compound	symmetry	system	functional	remark	result
CaPt<sub>2</sub>Zn	No. 166	-	r2SCAN meta-GGA	-	bulk modulus K 133 GPa
Al<sub>2</sub>NP	No. 8	-	PET-OMAD-S (machine-learned potential)	-	lowest optical phonon frequency at Γ (imaginary shown as negative) 130.7 cm⁻¹
film of TiSi<sub>2</sub> (010) (Fddd) on rhombohedral Sb<sub>2</sub>Te<sub>3</sub> (0001)	-	-	r2SCAN+rVV10	-	minimum interfacial distance 2.79 Å; interface dipole Δ -0.09 eV
Ir<sub>2</sub>CoNiSi<sub>2</sub>	No. 156	-	r2SCAN meta-GGA	-	E<sub>form</sub> -0.4 eV per atom
EuAuSn	No. 44	-	r2SCAN meta-GGA	-	density of states at the Fermi energy including spin-orbit interaction 0.91 per eV per atom
Tl<sub>2</sub>ZnS<sub>2</sub>	No. 72	-	DFT (PBEsol)	-	cell volume per atom 25 A^3/atom
RbMgAs	No. 129	-	an optimally tuned hybrid (PBE-based, with a spin-orbit correction)	-	excess of the minimum direct energy gap over E<sub>g</sub> as predicted by the optimally tuned hybrid 0.07 eV
Co (0001)/BaSO<sub>4</sub> (100) interface	-	-	r2SCAN+rVV10	-	metal–substrate distance 2.06 Å
Y<sub>3</sub>Ir<sub>2</sub>Ge<sub>3</sub>	No. 63	neutral missing Ir atom (V<sub>Ir</sub>), Ir-rich	r2SCAN meta-GGA	-	unrelaxed defect formation energy 2.18 eV; net moment change 0.0 Bohr magnetons
C<sub>4</sub>H<sub>9</sub>CuNO<sub>3</sub>	No. 14	-	r2SCAN+rVV10	-	average on-site harmonic force constant for nitrogen 788 N/m; average on-site harmonic force constant for hydrogen 231 N/m; average on-site harmonic force constant for copper 230 N/m; average on-site harmonic force constant for carbon 825 N/m; average on-site harmonic force constant for oxygen 387 N/m
ThOTe	P4/nmm	at 300 K	r2SCAN+rVV10	-	κ<sub>L</sub> ∥ a (within one 100 nm grain) 5.0 W m-1 K-1; lattice thermal conductivity along the b axis within a single 100 nm grain 5.0 W m-1 K-1; phonon thermal conductivity in the c direction inside one 100 nm grain 1.8 W m-1 K-1
La<sub>2</sub>PdSi	No. 38	-	r2SCAN meta-GGA	-	E<sub>form</sub> -0.8 eV per atom
Ta<sub>2</sub>CSn	No. 166	-	MACE-MPA-0 (machine-learned potential)	without LO-TO splitting	highest-frequency Γ mode without LO–TO splitting 514 cm⁻¹
Y<sub>8</sub>Ge<sub>5</sub>Se	No. 82	-	r2SCAN meta-GGA	-	Y 4d orbital occupancy per atom 2.0; centre of gravity of the occupied Y 4d states with respect to the Fermi energy -2.47 eV; Ge 4s orbital occupancy per atom 1.4; centre of gravity of the occupied Ge 4s states with respect to the Fermi energy -8.46 eV; Ge 4p orbital occupancy per atom 3.2; centre of gravity of the occupied Ge 4p states with respect to the Fermi energy -2.19 eV
Be<sub>2</sub>PN<sub>3</sub>	No. 36	Cu in an interstitial position (Cu<sub>i</sub>), in the growth that favours it most	r2SCAN with HSE06 band edges	-	charge-state +1 formation energy (E<sub>F</sub> at the VB maximum) 3.13 eV
LaCu<sub>3</sub>O<sub>4</sub>	No. 223	-	PBEsol+DMFT	-	max. long-lived d moment (PM state) 0.133 Bohr magnetons; largest instantaneous d-shell magnetic moment 0.626 Bohr magnetons; quasiparticle mass enhancement factor m*/m<sub>b</sub> 1.285
ordered Sr<sub>0.5</sub>Ca<sub>0.5</sub>P	No. 189	N replacing P (N<sub>P</sub>), site 4h at 1/3 2/3 0.31, in the growth that favours it most	r2SCAN+rVV10 with HSE06 band edges	further charges may be stable	formation energy ΔE<sub>f</sub> with the Fermi level at the center of the bandgap 2.06 eV
SrAgRu2O8	C2/m	-	r2SCAN meta-GGA	elastically unstable	ρ<sub>calc</sub> 4.42 g/cm^3
RaCaScBiO6	F-43m	-	HSE06+BSE	-	binding energy of the lowest zero-momentum exciton 0.590 eV; 589 nm refractive index with excitonic contributions included 2.191
LiSbTe<sub>3</sub>O<sub>12</sub>	No. 3	-	r2SCAN meta-GGA	-	electron effective mass along the b axis 0.41 m0; effective mass m<sub>n</sub>* for electrons 3° away from the c axis 0.45 m0; m<sub>e</sub>* (3° from a*) 0.56 m0
Cs2NpPu2S6	C2/m	-	r2SCAN+rVV10	-	electron effective mass along the b axis 1.4 m0; conduction-band effective mass along a 4.0 m0
film of face-centered cubic Pb (100) on cubic RbCl (100)	-	-	r2SCAN+rVV10	-	minimum interfacial distance 3.54 Å; interface dipole Δ 0.583 eV
LaScO3	I4/mcm	-	r2SCAN meta-GGA	-	ΔE(VB1–VB2) 0.01 eV
WPd14Cu	P4/mmm	-	r2SCAN meta-GGA	-	volume-specific absorption cross-section σ<sub>abs</sub>/V of a small sphere in H₂O (400–700 nm) 13 μm²/μm³; volume-specific absorption cross-section σ<sub>abs</sub>/V of a small sphere in H₂O (700–1350 nm) 2.6 μm²/μm³